DFT results

compound; space group; system; theory; result
Hf2NiAs2; P63/mmc, #194; -; r2SCAN meta-GGA; "unscreened Drude plasma frequency ħω_p 2.41 eV; lowest plasmon energy ħω_pl 19.71 eV; αs (opaque sample) 45 %; visible light transmittance of a 10 nm film 23 %; spectral width of the hyperbolic regime 0.00 eV; mean interband ε″ (800–2500 nm) 38"
LaCuAu2; C2/c, #15; -; r2SCAN meta-GGA; N(EF) 0.57 per eV per atom
Cu3Zn; I4/mmm, #139; -; r2SCAN meta-GGA; mean atomic volume 11.9 Å³/atom
Zr2Pt3Al; R-3m, #166; -; r2SCAN+D3(BJ); E_f -1.05 eV per atom
Mg5Pd3; Cmmm, #65; -; DFT (PBEsol); E_f -0.52 eV per atom
2H-WTe2; P63/mmc; Te on W's site; r2SCAN+rVV10 with HSE06 band edges; "0–0 transition energy for hole capture starting from charge state -1 0.75 eV; Franck-Condon shift dFC for capture of a hole by a center of charge -1 0.25 eV; average vibrational quantum for hole capture by a center of charge -1 6 meV; lower bound to the Huang-Rhys S factor for hole capture at a centre in charge state -1 41.7; classical barrier height Eb for nonradiative h⁺ capture at q = -1 0.24 eV; emission peak energy for radiative hole capture in charge state -1 0.49 eV"
Zr4Ag3Au; P4mm, #99; -; r2SCAN meta-GGA; mean atomic volume 19.9 Å³/atom
NiTiWO6; P-31c; -; r2SCAN+U; "effective mass of conduction electrons within the a–b plane 3.7 m₀; conduction-band effective mass along c 3.0 m₀"